Computed values

compound & space group & functional & conventional cell volume (6 atoms) [Å³] \\
\hline
hexagonal VMoSe$_4$ & P$\bar{6}$m2 & rev-vdW-DF2 & 121.5 \\